First-principles data

We ran r2SCAN+U on Ra2La2Mn4O11 in Cmmm and found that its magnetization M is 0.00 μB per atom.
We ran r2SCAN+rVV10 on BaCaZnAs2 in Cmc21 and found that its electron band mass is 0.33 m_0.
We ran MACE-MPA-0 (machine-learned potential) on Na3TaSe4 in I-42m and found that its ΔEf is -0.98 eV atom⁻¹.
When the Ni host with Ag solute at T = 600 K is calculated with DFT-r2SCAN, the grain-boundary segregation free energy ΔG_seg is -0.625 eV, the ΔE_seg (deepest site) is -0.917 eV and the solute relaxation volume is 6.73 Å^3.
When K3PdRh3O8 in R-3m is calculated with DFT-r2SCAN, the conduction-band effective mass parallel to the ab plane is 1.7 m_0 and the electron effective mass along the c axis is 3.2 m_0.
When the (001) face of V4Rh in C2/m (15.7 Å thick layer) is calculated with DFT-r2SCAN, the E_vac − EF is 3.87 eV.
We ran r2SCAN+rVV10 on YPSe3S in P-1 and found that its Pugh's ratio B/G is 1.67, its compressional wave velocity is 2.94 km s⁻¹, its transverse elastic wave velocity vt is 1.70 km s⁻¹, its mean acoustic wave velocity is 1.89 km s⁻¹, its Debye temperature is 188 K and its minimum lattice thermal conductivity is 0.40 W/m-K.
When NaCaGaNF in P4/nmm is calculated with DFT-r2SCAN, the crystal density is 3.74 g/cm3, the signed distance to the hull of all other phases (positive above) is 42 meV atom⁻¹, the cohesion energy is 3.99 eV atom⁻¹ and the electronic DOS g(EF) is 0.08 per eV per atom.
When CaInGe in C2/m is calculated with DFT-r2SCAN, the real part of the dielectric constant at a wavelength of 633 nm is 6.3 and the imaginary part of the dielectric function at 633 nm is 26.
We ran r2SCAN+rVV10 with HSE06 band edges on an aluminum-for-zinc substitution (Al_Zn) in ordered Cd0.25Zn0.75Se in P-4m2 (defect at 2f (0.5, 0.5, 0.26), synthesis conditions under which it forms most readily) and found that its ΔEf(q = +1) with the Fermi energy at the VBM is -1.34 eV and its ΔEf(q = 0) with the Fermi energy at the VBM is 0.75 eV.
We ran evGW0@r2SCAN on KCd2AlSe4 in I-4 (at 2 GPa) and found that its calculated band gap Eg is 2.50 eV.
We ran r2SCAN+rVV10 on Sr2AuP2 in C2/m and found that its elastic modulus c44 is 42.5 GPa, its elastic modulus c55 is 47.2 GPa, its elastic modulus c66 is 22.6 GPa, its elastic modulus c15 is -16.3 GPa, its elastic modulus c25 is -5.4 GPa and its elastic modulus c35 is -1.0 GPa.